DFT results

Ga₃CuPt₂Mg₃ [P6̄2m, no. 189] was studied in r2SCAN, where its cell volume equals 146.6 Å³ and its number of formula units Z equals 1. Ag₃Mg₂Ca [P4/mmm, no. 123] was studied in optPBE-vdW, where its unit cell volume equals 125.1 Å³ and its number of atoms in the cell equals 6. Within SevenNet-l3i5 (machine-learned potential), Cu₂Ni [C2/m, no. 12] is found to have a volume of the unit cell (12 atoms) of 135.6 Å³. cubic calcium titanium oxide [Pm3̄m, no. 221] was studied in PBE+D3, where its unit cell volume (Z = 1) equals 57.35 Å³. K2AgP [Cmcm] was studied in r²SCAN+rVV10, where its unit-cell volume equals 438.6 Å³ and its number of atoms in the cell equals 16. Within MACE-MPA-0 (machine-learned potential), CoPd3Si8 [Pmmm] is found to have a volume of the unit cell (12 atoms) of 185.1 Å³. Within PBE, TlCsF₃ [Fm3̄m, no. 225] is found to have a volume of the conventional unit cell (Z = 8) of 922.6 Å³. L12 Ni3Pt [Pm-3m] was studied in r2SCAN, where its volume of the unit cell equals 47.60 Å³ and its number of formula units Z equals 1. Zr2Al3 [P4/m] was studied in r2SCAN, where its volume of the unit cell equals 185.7 Å³ and its number of atoms in the cell equals 10. Within r2SCAN, InY₂Ge₂ [Cmmm, no. 65] is found to have a unit cell volume (Z = 2) of 234.4 Å³ and a volume per atom of 23.44 Å³. Within r²SCAN+rVV10, PtSnSe₄ [P3̄m1, no. 164] is found to have a unit cell volume of 143.0 Å³ and a number of atoms in the cell of 6. Within MEAM (force field), Ni₈Co₂FeMn [Fmm2, no. 42] is found to have a unit cell volume of 536.7 Å³ and a number of formula units Z of 4. Within PBE, Zr₈CN₇ [C2/m, no. 12] is found to have a unit-cell volume (32 atoms) of 391.9 Å³ and a volume per atom of 12.25 Å³. PbSnBr6 [P312] was studied in rev-vdW-DF2, where its cell volume (8 atoms) equals 285.1 Å³. Sr2Li2SiGe [P4mm] was studied in MACE-MPA-0 (machine-learned potential), where its unit cell volume equals 148.3 Å³ and its number of atoms in the cell equals 6. Within PBE+D4, Mg4AgAu3 [Im-3m] is found to have a cell volume of 283.2 Å³ and a number of atoms in the cell of 16. Sn₂HfS₆ [C2/m, no. 12] was studied in PET-OMat-S+D3(BJ) (machine-learned potential), where its unit-cell volume equals 401.8 Å³ and its number of atoms in the cell equals 18. Within r2SCAN, WV₃N₄ [P6̄m2, no. 187] is found to have a unit-cell volume of 71.52 Å³, a number of atoms in the cell of 8 and a volume per atom of 8.940 Å³. Within PBEsol, ZrTi3Se8 [P-4m2] is found to have a volume of the conventional unit cell of 269.3 Å³, a number of formula units Z of 1 and a volume per atom of 22.44 Å³. Ru₂Ta₃CN₄ [P3m1, no. 156] was studied in LDA, where its cell volume V (Z = 1) equals 102.8 Å³. Mn4C5 [I4/m] was studied in HSE06, where its unit-cell volume equals 171.1 Å³ and its number of atoms in the cell equals 18. Within r²SCAN+rVV10, Ag₂Cu₂O₅Se [P1̄, no. 2] is found to have a unit cell volume (80 atoms) of 1028 Å³. NbMo2TaS8 [P-6m2] was studied in GFN1-xTB (tight binding) (remark: doubtful: it relaxed to a cell whose proportions differ from the given one's by over 8%), where its volume of the conventional unit cell equals 206.3 Å³, its number of formula units Z equals 1 and its volume per atom equals 17.19 Å³. SbGa3Al2N6 [P3m1] was studied in PET-OMAD-S (machine-learned potential), where its unit cell volume equals 143.7 Å³, its number of atoms in the cell equals 12 and its volume per atom equals 11.97 Å³. Within r²SCAN+rVV10, PtMnO₃ [R3c, no. 161] is found to have a cell volume V (hexagonal axes) of 327.9 Å³ and a number of formula units Z of 6. Within r2SCAN, RaBiO3 [I4/m] is found to have a unit cell volume of 342.0 Å³ and a number of atoms in the cell of 20. MgHfZnSn [Pmmm] was studied in r2SCAN, where its unit cell volume equals 76.84 Å³ and its number of formula units Z equals 1. Within r²SCAN+rVV10, C18H14Cl2N2Pt [C2/c] is found to have a unit cell volume of 1539 Å³ and a number of atoms in the cell of 148. Zn2Hg3STe4 [Cm] was studied in PET-OMat-S (machine-learned potential), where its unit-cell volume equals 639.4 Å³, its number of formula units Z equals 2 and its volume per atom equals 31.97 Å³. Within optB88-vdW, GaInRb₂As₂O [Cm, no. 8] is found to have a conventional cell volume (Z = 2) of 373.6 Å³. Within r²SCAN+rVV10, Eu₂I₃Cl [Pmc2₁, no. 26] is found to have a unit cell volume of 396.2 Å³ and a number of atoms in the cell of 12. HfO(NO3)2 [R-3] was studied in r²SCAN+rVV10, where its unit cell volume (hexagonal axes) equals 2331 Å³ and its number of formula units Z equals 18.